DFT results

* Hf3WAl8 [#160]: DFT-r2SCAN unscreened free-carrier plasma energy ħω_p 3.39 eV, minimum principal-axis bare plasma energy ħω_p,min 3.33 eV, lowest plasmon excitation energy 17.39 eV, percentage of solar radiation absorbed by an opaque slab 43 %, visible light transmission (VLT) through a 10 nm film 18 %, hyperbolic bandwidth 0.00 eV
* BaCa2MgZn4 [#166]: DFT-r2SCAN unscreened free-carrier plasma energy ħω_p 2.68 eV, minimum principal-axis bare plasma energy ħω_p,min 2.61 eV, lowest plasmon excitation energy 9.87 eV, quasi-static Q_LSPR (−ε1/ε2) at 633 nm 0.83, percentage of solar radiation absorbed by an opaque slab 33 %, visible light transmission (VLT) through a 10 nm film 36 %
* Ti4CP2N [#164]: DFT-r2SCAN unscreened free-carrier plasma energy ħω_p 3.54 eV, minimum principal-axis bare plasma energy ħω_p,min 2.95 eV, lowest plasmon excitation energy 21.27 eV, percentage of solar radiation absorbed by an opaque slab 46 %, visible light transmission (VLT) through a 10 nm film 22 %, hyperbolic bandwidth 0.00 eV
* BaYAg10 [#47]: DFT-r2SCAN unscreened free-carrier plasma energy ħω_p 4.63 eV, minimum principal-axis bare plasma energy ħω_p,min 3.46 eV, lowest plasmon excitation energy 7.53 eV, quasi-static Q_LSPR (−ε1/ε2) at 633 nm 1.5, percentage of solar radiation absorbed by an opaque slab 27 %, visible light transmission (VLT) through a 10 nm film 49 %